We ran r²SCAN+rVV10 on Ta2IrS6 (C2/m) and found that its field gradient Vzz (Ta) is -9.13 ×10²¹ V/m², its field gradient's asymmetry (Ta) is 0.49, its quadrupole coupling size (Ta) is 700 MHz and its highest NQR line (Ta) is 146 MHz.

We ran r²SCAN on Cs2TiO2S (Cmcm) and found that its field gradient Vzz (S) is -3.02 ×10²¹ V/m², its field gradient's asymmetry (S) is 0.96, its quadrupole coupling size (S) is 5.07 MHz and its highest NQR line (S) is 2.90 MHz.

When Zn2Ga2Al3 (P-1) is calculated with r²SCAN, the field gradient Vzz (Zn) is 1.68 ×10²¹ V/m², the field gradient's asymmetry (Zn) is 0.07, the quadrupole coupling size (Zn) is 4.96 MHz, the highest NQR line (Zn) is 1.49 MHz, the field gradient Vzz (Ga) is -1.45 ×10²¹ V/m² and the field gradient's asymmetry (Ga) is 0.95.

We ran r²SCAN on AgCdRhCl6 (P-31c) and found that its field gradient Vzz (Cl) is 17.0 ×10²¹ V/m², its field gradient's asymmetry (Cl) is 0.90, its quadrupole coupling size (Cl) is 33.6 MHz and its highest NQR line (Cl) is 18.9 MHz.

We ran r²SCAN+rVV10 on PdC8O2N2H10I2 (P-1) and found that its field gradient Vzz (N) is -4.40 ×10²¹ V/m², its field gradient's asymmetry (N) is 0.26, its quadrupole coupling size (N) is 2.17 MHz, its highest NQR line (N) is 1.77 MHz, its field gradient Vzz (O) is 13.6 ×10²¹ V/m² and its field gradient's asymmetry (O) is 0.07.

We ran r²SCAN on BaSr2RuO5 (Immm) and found that its field gradient Vzz (Ba) is 14.8 ×10²¹ V/m², its field gradient's asymmetry (Ba) is 0.04, its quadrupole coupling size (Ba) is 84.5 MHz, its highest NQR line (Ba) is 42.3 MHz, its field gradient Vzz (Sr) is -6.32 ×10²¹ V/m² and its field gradient's asymmetry (Sr) is 0.38.

When C14H12N2O3S (P-1) is calculated with r²SCAN+rVV10, the field gradient Vzz (S) is 7.79 ×10²¹ V/m², the field gradient's asymmetry (S) is 0.03, the quadrupole coupling size (S) is 13.1 MHz and the highest NQR line (S) is 6.54 MHz.

We ran r²SCAN on Cs2CdF4 (I4/mmm) and found that its field gradient Vzz (Cs) is -1.87 ×10²¹ V/m², its field gradient's asymmetry (Cs) is 0.00, its quadrupole coupling size (Cs) is 0.155 MHz, its highest NQR line (Cs) is 0.033 MHz, its field gradient Vzz (Cd) is -4.25 ×10²¹ V/m² and its field gradient's asymmetry (Cd) is 0.00.

When CaY2Au6 (P6/mmm) is calculated with r²SCAN, the field gradient Vzz (Ca) is 0.82 ×10²¹ V/m², the field gradient's asymmetry (Ca) is 0.00, the quadrupole coupling size (Ca) is 0.813 MHz, the highest NQR line (Ca) is 0.174 MHz, the field gradient Vzz (Y) is -1.46 ×10²¹ V/m² and the field gradient's asymmetry (Y) is 0.00.

We ran r²SCAN on YMgAu2Al2 (P-3m1) and found that its field gradient Vzz (Y) is -2.82 ×10²¹ V/m², its field gradient's asymmetry (Y) is 0.00, its field gradient Vzz (Mg) is -0.05 ×10²¹ V/m², its field gradient's asymmetry (Mg) is 0.00, its quadrupole coupling size (Mg) is 0.224 MHz and its highest NQR line (Mg) is 0.067 MHz.

When V2Te (P4/nmm) is calculated with r²SCAN+rVV10, the field gradient Vzz (Te) is -8.98 ×10²¹ V/m² and the field gradient's asymmetry (Te) is 0.00.

When YPtZn4 (Cmcm) is calculated with r²SCAN, the field gradient Vzz (Y) is 7.04 ×10²¹ V/m² and the field gradient's asymmetry (Y) is 0.56.

When Rb2TlAs (P21/m) is calculated with r²SCAN+rVV10, the field gradient Vzz (Tl) is 68.5 ×10²¹ V/m², the field gradient's asymmetry (Tl) is 0.28, the field gradient Vzz (As) is 4.20 ×10²¹ V/m², the field gradient's asymmetry (As) is 0.31, the quadrupole coupling size (As) is 31.6 MHz and the highest NQR line (As) is 16.1 MHz.

We ran r²SCAN on Hf3SnC (Cmcm) and found that its field gradient Vzz (Sn) is 15.7 ×10²¹ V/m², its field gradient's asymmetry (Sn) is 0.50, its field gradient Vzz (C) is -0.14 ×10²¹ V/m² and its field gradient's asymmetry (C) is 0.05.

We ran r²SCAN on BaNi2Ga (P63/mmc) and found that its field gradient Vzz (Ba) is -19.1 ×10²¹ V/m², its field gradient's asymmetry (Ba) is 0.00, its quadrupole coupling size (Ba) is 109 MHz, its highest NQR line (Ba) is 54.4 MHz, its field gradient Vzz (Ni) is 4.62 ×10²¹ V/m² and its field gradient's asymmetry (Ni) is 0.00.

When Na3MoO3N (Pmn21) is calculated with r²SCAN, the field gradient Vzz (Mo) is 1.89 ×10²¹ V/m², the field gradient's asymmetry (Mo) is 0.00, the quadrupole coupling size (Mo) is 1.01 MHz, the highest NQR line (Mo) is 0.302 MHz, the field gradient Vzz (N) is -2.19 ×10²¹ V/m² and the field gradient's asymmetry (N) is 0.18.

We ran r²SCAN+U on Sr3NiTc2O9 (P-3m1) and found that its field gradient Vzz (Ni) is -0.63 ×10²¹ V/m², its field gradient's asymmetry (Ni) is 0.01, its quadrupole coupling size (Ni) is 2.45 MHz, its highest NQR line (Ni) is 1.23 MHz, its field gradient Vzz (Tc) is 4.01 ×10²¹ V/m² and its field gradient's asymmetry (Tc) is 0.15.

When HfZr2NiCu2Al3 (Amm2) is calculated with r²SCAN, the field gradient Vzz (Cu) is -3.81 ×10²¹ V/m², the field gradient's asymmetry (Cu) is 0.19, the quadrupole coupling size (Cu) is 20.3 MHz and the highest NQR line (Cu) is 10.2 MHz.

When Ba2LaMoO6 (C2/m) is calculated with r²SCAN+U, the field gradient Vzz (Ba) is -3.56 ×10²¹ V/m², the field gradient's asymmetry (Ba) is 0.29, the quadrupole coupling size (Ba) is 20.3 MHz, the highest NQR line (Ba) is 10.3 MHz, the field gradient Vzz (La) is -6.92 ×10²¹ V/m² and the field gradient's asymmetry (La) is 0.78.

We ran r²SCAN on BaPdZn2Ga (Imm2) and found that its field gradient Vzz (Ba) is -5.44 ×10²¹ V/m², its field gradient's asymmetry (Ba) is 0.01, its quadrupole coupling size (Ba) is 31.0 MHz, its highest NQR line (Ba) is 15.5 MHz, its field gradient Vzz (Pd) is 7.10 ×10²¹ V/m² and its field gradient's asymmetry (Pd) is 0.11.

We ran r²SCAN on Mn6ZnP4 (P-6m2) and found that its field gradient Vzz (Zn) is 0.54 ×10²¹ V/m², its field gradient's asymmetry (Zn) is 0.64, its quadrupole coupling size (Zn) is 1.58 MHz and its highest NQR line (Zn) is 0.444 MHz.

We ran r²SCAN on Zr6WGa2 (P-62m) and found that its field gradient Vzz (W) is 6.88 ×10²¹ V/m², its field gradient's asymmetry (W) is 0.00, its field gradient Vzz (Ga) is 4.29 ×10²¹ V/m², its field gradient's asymmetry (Ga) is 0.00, its quadrupole coupling size (Ga) is 17.8 MHz and its highest NQR line (Ga) is 8.88 MHz.

We ran r²SCAN+rVV10 on NaTlCaCl6 (P-31c) and found that its field gradient Vzz (Na) is 0.033 ×10²¹ V/m², its field gradient's asymmetry (Na) is 0.00, its quadrupole coupling size (Na) is 0.083 MHz, its highest NQR line (Na) is 0.042 MHz, its field gradient Vzz (Tl) is 1.11 ×10²¹ V/m² and its field gradient's asymmetry (Tl) is 0.00.

When ZrAgZn (C2/m) is calculated with r²SCAN, the field gradient Vzz (Zn) is -4.80 ×10²¹ V/m², the field gradient's asymmetry (Zn) is 0.90, the quadrupole coupling size (Zn) is 14.2 MHz and the highest NQR line (Zn) is 3.81 MHz.

When Rb2NaAsBr6 (P21/c) is calculated with r²SCAN+rVV10, the field gradient Vzz (Rb) is 1.47 ×10²¹ V/m², the field gradient's asymmetry (Rb) is 0.77, the quadrupole coupling size (Rb) is 4.76 MHz, the highest NQR line (Rb) is 2.60 MHz, the field gradient Vzz (Na) is -0.093 ×10²¹ V/m² and the field gradient's asymmetry (Na) is 0.72.

We ran r²SCAN+rVV10 on C13H10FNO4S (Pc) and found that its field gradient Vzz (N) is -2.29 ×10²¹ V/m², its field gradient's asymmetry (N) is 0.06, its quadrupole coupling size (N) is 1.13 MHz, its highest NQR line (N) is 0.867 MHz, its field gradient Vzz (S) is -1.44 ×10²¹ V/m² and its field gradient's asymmetry (S) is 0.54.

When LaNiZn2Ga (Imm2) is calculated with r²SCAN, the field gradient Vzz (La) is 8.14 ×10²¹ V/m², the field gradient's asymmetry (La) is 0.18, the quadrupole coupling size (La) is 40.6 MHz, the highest NQR line (La) is 8.66 MHz, the field gradient Vzz (Ni) is 0.93 ×10²¹ V/m² and the field gradient's asymmetry (Ni) is 0.97.

We ran r²SCAN on CuInTiS3 (Cmcm) and found that its field gradient Vzz (Cu) is 0.25 ×10²¹ V/m², its field gradient's asymmetry (Cu) is 0.63, its quadrupole coupling size (Cu) is 1.33 MHz, its highest NQR line (Cu) is 0.706 MHz, its field gradient Vzz (In) is -2.52 ×10²¹ V/m² and its field gradient's asymmetry (In) is 0.04.

We ran r²SCAN on Sr2MnN3 (P-1) and found that its field gradient Vzz (Mn) is -4.08 ×10²¹ V/m², its field gradient's asymmetry (Mn) is 0.60, its quadrupole coupling size (Mn) is 32.5 MHz and its highest NQR line (Mn) is 9.21 MHz.

We ran r²SCAN on Re3B (Cmcm) and found that its field gradient Vzz (B) is -0.45 ×10²¹ V/m², its field gradient's asymmetry (B) is 0.64, its quadrupole coupling size (B) is 0.442 MHz and its highest NQR line (B) is 0.236 MHz.

When BS2F3 (C2/c) is calculated with r²SCAN+rVV10, the field gradient Vzz (B) is 2.63 ×10²¹ V/m², the field gradient's asymmetry (B) is 0.11, the quadrupole coupling size (B) is 2.58 MHz, the highest NQR line (B) is 1.29 MHz, the field gradient Vzz (S) is -26.6 ×10²¹ V/m² and the field gradient's asymmetry (S) is 0.54.

When BaLa3Cr3TiO12 (Pmmm) is calculated with r²SCAN+U, the field gradient Vzz (Ba) is -3.33 ×10²¹ V/m², the field gradient's asymmetry (Ba) is 0.45, the quadrupole coupling size (Ba) is 19.0 MHz, the highest NQR line (Ba) is 9.83 MHz, the field gradient Vzz (Ti) is -1.54 ×10²¹ V/m² and the field gradient's asymmetry (Ti) is 0.41.